Simulation summary

At the r2SCAN level, InMg2LaGe (space group I4mm, tetragonal) shows a distance to the convex hull of 39 meV per atom, a cohesive energy (E_coh) of 3.25 eV atom⁻¹, a N(EF) of 0.42 per eV per atom, a bare electronic specific heat coefficient γ of 4.95 mJ/(mol K²) and a ρ_calc of 5.10 g/cc.
According to r2SCAN, orthorhombic ditungsten carbide (W2C) has a lattice vibrational entropy at 50 K of 6.6 J/(mol K), a lattice vibrational entropy at 100 K of 25.2 J/(mol K), a lattice vibrational entropy at 200 K of 55.2 J/(mol K), a lattice vibrational entropy at 298 K of 77.1 J/(mol K), a lattice vibrational entropy at 600 K of 122.4 J/(mol K) and a lattice vibrational entropy at 1000 K of 159.0 J/(mol K). When W2C (phase not stated) is measured, the standard entropy is 19.113 cal/(mol K) (298 K).
At the r2SCAN level, CrRh3S4 (space group P-43m) shows a distance to the convex hull of 205 meV per atom, a cohesive energy (E_coh) of 4.44 eV atom⁻¹, a N(EF) of 0.58 per eV per atom, a bare electronic specific heat coefficient γ of 10.96 mJ/(mol K²) and a ρ_calc of 5.05 g/cc.
At the PET-OMAD-S (machine-learned potential) level, AlAuPd2 (space group P4/mmm, tetragonal) shows a lowest zone-centre optic mode frequency (negative when imaginary) of 92.88 cm-1, a direction-averaged CLTE at 300 K of 12.83 10⁻⁶/K, a mean Gruneisen parameter ⟨γ⟩ (300 K) of 2.458, an isobaric heat capacity at 300 K of 96.48 J/(mol K) and a standard entropy at 298.15 K of 141.80 J/(mol K).
At the r2SCAN level, Ni–B metallic glass (70 at.% Ni and 30 at.% B) (remark: a learned potential made the glass) shows a vibrational entropy at 300 K of 2.83 k_B per atom and a zero-point energy of 54.1 meV per atom.
According to PET-OMat, harmonic, at constant volume, on a structure that the potential relaxed and DFT didn't, GaSmRbH7 (space group P-1, triclinic) has a MLIP harmonic CV(298 K) of 132 J/(mol K).
At the PBEsol+DMFT level, Ba3SrNi2Sb2O12 (space group P-4m2) (on the lattice of Ba3SrNi2Bi2O12) shows a Sommerfeld constant of 29.56 mJ/(mol K²).
At the r2SCAN level, Ga7Hf (space group Fm-3m, cubic) shows a distance to the convex hull of 133 meV per atom, a cohesive energy (E_coh) of 3.35 eV atom⁻¹, a N(EF) of 0.38 per eV per atom, a bare electronic specific heat coefficient γ of 7.12 mJ/(mol K²), a ρ_calc of 7.96 g/cc and a formation enthalpy with spin-orbit coupling of -0.072 eV atom⁻¹.
At the r2SCAN level, RhBa4O6 (space group I4/mmm, tetragonal) shows a distance to the convex hull of 15 meV per atom, a cohesive energy (E_coh) of 5.16 eV atom⁻¹, a N(EF) of 0.24 per eV per atom, a bare electronic specific heat coefficient γ of 6.3 mJ/(mol K²) and a ρ_calc of 6.45 g/cc.
According to r2SCAN, Ba5PN5 (space group C2/m) has a distance to the convex hull of 0.0 meV per atom, a cohesive energy (E_coh) of 4.31 eV atom⁻¹, a N(EF) of 0.21 per eV per atom, a bare electronic specific heat coefficient γ of 5.6 mJ/(mol K²) and a ρ_calc of 4.96 g/cc.
At the r2SCAN level, Sn2InPd3 (space group Cmcm, orthorhombic) shows a distance to the convex hull of 31 meV per atom, a cohesive energy (E_coh) of 4.03 eV atom⁻¹, a N(EF) of 0.44 per eV per atom, a bare electronic specific heat coefficient γ of 6.18 mJ/(mol K²), a ρ_calc of 9.23 g/cc and a formation enthalpy with spin-orbit coupling of -0.490 eV atom⁻¹.
At the r2SCAN level, Ni3Ga shows a volume change on formation from the elements of -12.6 %, a ΔfH of -107.2 kJ/mol, an energy above competing phases of -14.8 kJ/mol, a Young's modulus E of 237 GPa, a bulk modulus B of 203 GPa and a shear modulus of 91 GPa.